Computed values

Zr5Ga2Si2 (space group Cmce)
functional: DFT (r2SCAN)
Zr 4d projected DOS at the Fermi level (states/eV per Zr atom): 0.87
Ga 4s projected DOS at the Fermi level (states/eV per Ga atom): 0.029
Ga 4p projected DOS at the Fermi level (states/eV per Ga atom): 0.31
Si 3p projected DOS at the Fermi level (states/eV per Si atom): 0.092

Ba2Au3In (space group Fmmm)
functional: DFT (r2SCAN)
Ba 5d projected DOS at the Fermi level (states/eV per Ba atom): 0.66
Au 5d projected DOS at the Fermi level (states/eV per Au atom): 0.072
In 5s projected DOS at the Fermi level (states/eV per In atom): 0.057
In 5p projected DOS at the Fermi level (states/eV per In atom): 1.45

Mg12In6Al (space group R-3)
functional: DFT (r2SCAN)
In 5s projected DOS at the Fermi level (states/eV per In atom): 0.11
In 5p projected DOS at the Fermi level (states/eV per In atom): 0.48
Al 3p projected DOS at the Fermi level (states/eV per Al atom): 0.38

Mg7Zn3 (space group P63mc)
functional: DFT (r2SCAN)
Zn 3d projected DOS at the Fermi level (states/eV per Zn atom): 0.004

SrPtGa2Ge (space group Imm2)
functional: DFT (r2SCAN)
Sr 4d projected DOS at the Fermi level (states/eV per Sr atom): 0.33
Pt 5d projected DOS at the Fermi level (states/eV per Pt atom): 0.31
Ga 4s projected DOS at the Fermi level (states/eV per Ga atom): 0.049
Ga 4p projected DOS at the Fermi level (states/eV per Ga atom): 0.23
Ge 4s projected DOS at the Fermi level (states/eV per Ge atom): 0.034
Ge 4p projected DOS at the Fermi level (states/eV per Ge atom): 0.32

LaPd2Sn2 (space group C2/m)
functional: DFT (r2SCAN)
La 5d projected DOS at the Fermi level (states/eV per La atom): 0.87
La 4f projected DOS at the Fermi level (states/eV per La atom): 0.088
Pd 4d projected DOS at the Fermi level (states/eV per Pd atom): 0.25
Sn 5s projected DOS at the Fermi level (states/eV per Sn atom): 0.051
Sn 5p projected DOS at the Fermi level (states/eV per Sn atom): 0.39

CaHf2Zr3N6 (space group C2/m)
functional: DFT (r2SCAN)
Ca 3d projected DOS at the Fermi level (states/eV per Ca atom): 0.10
Hf 5d projected DOS at the Fermi level (states/eV per Hf atom): 0.26
Zr 4d projected DOS at the Fermi level (states/eV per Zr atom): 0.45
N 2p projected DOS at the Fermi level (states/eV per N atom): 0.079

ZrRu6Al5 (space group Immm)
functional: DFT (r2SCAN)
Zr 4d projected DOS at the Fermi level (states/eV per Zr atom): 0.20
Ru 4d projected DOS at the Fermi level (states/eV per Ru atom): 1.31
Al 3p projected DOS at the Fermi level (states/eV per Al atom): 0.18